tetragonal SrO$_{2}$(001) on tetragonal SnO$_{2}$(100) was studied in r2SCAN+rVV10, where its interface separation energy equals 0.367 J/m^2, its d$_{min}$ (film–substrate) equals 2.53 Å and its interfacial dipole equals -1.03 eV.

Within DFT-r2SCAN, CaSrBa$_{4}$ (P2/m) is found to have a normalized volume derivative of the magnetic moment, (V/M)(dM/dV) of 0.40 and a bulk modulus of 9.8 GPa.

Within DFT-PBEsol, VNbB$_{4}$ (Pmmm) (superlattice period 1 + 1) is found to have a room-temperature resistivity of 14.3 μΩ-cm.

Within DFT-r2SCAN, Ga$_{3}$Ag$_{2}$Ba$_{2}$ (C2/m) is found to have a R at λ = 450 nm of 51 %, a R at λ = 550 nm of 56 %, a R at λ = 633 nm of 56 % and a R at λ = 650 nm of 57 %.

PdFeZr$_{2}$Sb$_{2}$ (I$\bar{4}$2d) was studied in r2SCAN + SOC (remark: The undoped crystal's own electrons and holes change the coefficient by 10 μV/K or more up to 10¹⁸ per cm³ at 600 K and up to 10¹⁹ at 900 K, and the second set's often at heavier doping and lower temperature too. Those values, of which some even have their sign reversed, hang on the gap, and on giving electrons and holes the same relaxation time. HSE06 gives these bands a gap of 1.12 eV), where its σ$_{a}$/τ (undoped, 600 K) equals 0.0042 ×10¹⁸ per Ω m s, its σ$_{a}$/τ (undoped, 900 K) equals 0.12 ×10¹⁸ per Ω m s, its c-axis electrical conductivity per relaxation time σ/τ of the undoped material at 600 K equals 0.0017 ×10¹⁸ per Ω m s and its c-axis electrical conductivity per relaxation time σ/τ of the undoped material at 900 K equals 0.045 ×10¹⁸ per Ω m s.

Li3IrF7 (Cm) was studied in DFT-r2SCAN, where its ΔE$_{f}$ equals -2.47 eV per atom.

tetragonal In(101) on cubic PaIr$_{3}$(111) was studied in r2SCAN+rVV10, where its interface separation energy equals 2.75 J/m^2, its d$_{min}$ (film–substrate) equals 2.76 Å and its ΔΦ (film relative to the substrate) equals -0.506 eV.

a Sn/InGaP$_{2}$(001) Schottky contact was studied in DFT-r2SCAN, where its γ$_{int}$ equals 0.39 J/m^2.

Interstitial Te in Cd2TeSe (P-4m2) (in the growth that favours it most) was studied in r2SCAN+rVV10 with HSE06 band edges, where its E$_{f}$(q = +2, E$_{F}$ = E$_{VBM}$) equals 1.30 eV, its E$_{f}$(q = +1, E$_{F}$ = E$_{VBM}$) equals 1.34 eV and its E$_{f}$(q = 0, E$_{F}$ = E$_{VBM}$) equals 1.65 eV.

NiRh4Ga5 (P4/mmm) was studied in DFT-r2SCAN (remark: metallic, and in good metals electrons carry most of the heat), where its K/G equals 3.23, its longitudinal sound velocity equals 5.28 km/s, its speed of sound (transverse waves) equals 2.47 km/s, its mean sound velocity v$_{m}$ equals 2.79 km/s, its Debye temperature (Θ$_{D}$) equals 351 K and its minimum phonon thermal conductivity equals 1.0 W/(m K).

In the lab, GaAgS2 (I-42d) shows a band gap of 2.6 eV (chalcopyrite, direct, approximate). Within PBE0, chalcopyrite GaAgS$_{2}$ (at the r2SCAN geometry) is found to have a calculated band gap E$_{g}$ of 2.91 eV.

Within r2SCAN+U+rVV10, Mn(NH$_{2}$SO$_{3}$)$_{2}$·4H$_{2}$O (P2$_{1}$/c) is found to have an electron effective mass m$_{n}$* (density of states) of 0.31 m₀, an effective density of states at the conduction band edge at 300 K of 4.4e+18 per cm³, a separation between the lowest conduction band and the next one of the same spin of 0.59 eV, an energy separation to the opposite-spin conduction band minimum of 0.19 eV, a hole effective mass m$_{p}$* of 9.9 m₀ and a m*$_{DOS}$,h of 5.2 m₀.